{"formula": "YbCu4Ag", "sg": "F-43m, #216", "xc": "DFT-r2SCAN", "phonon entropy at 50 K [J/(mol K)]": 25.2, "phonon entropy at 100 K [J/(mol K)]": 82.8, "phonon entropy at 200 K [J/(mol K)]": 169.2, "phonon entropy at 298 K [J/(mol K)]": 225.6, "phonon entropy at 600 K [J/(mol K)]": 328.2, "phonon entropy at 1000 K [J/(mol K)]": 403.8}
{"formula": "K3TlMn2Cl9", "sg": "P-3m1", "xc": "r2SCAN+U+rVV10", "convex hull distance ΔE_hull [meV per atom]": 79, "DOS at EF [per eV per atom]": 0.08, "unenhanced Sommerfeld coefficient γ [mJ/(mol K²)]": 2.7, "theoretical density [g cm⁻³]": 3.03, "formation energy with SOC [eV atom⁻¹]": -1.698}
{"formula": "NdB4", "sg": "P4/mbm", "xc": "DFT-r2SCAN", "convex hull distance ΔE_hull [meV per atom]": 0.0, "DOS at EF [per eV per atom]": 0.09, "unenhanced Sommerfeld coefficient γ [mJ/(mol K²)]": 1.05, "theoretical density [g cm⁻³]": 5.77, "experiment": "density = 5.83 g/cm³ (tetragonal, theoretical density)"}
{"formula": "Mg2Pd5Sb2", "sg": "P4/mmm, #123", "xc": "DFT-r2SCAN", "convex hull distance ΔE_hull [meV per atom]": 228, "cohesive energy [eV atom⁻¹]": 3.60, "DOS at EF [per eV per atom]": 0.34, "unenhanced Sommerfeld coefficient γ [mJ/(mol K²)]": 7.29, "theoretical density [g cm⁻³]": 8.17, "formation energy with SOC [eV atom⁻¹]": -0.375}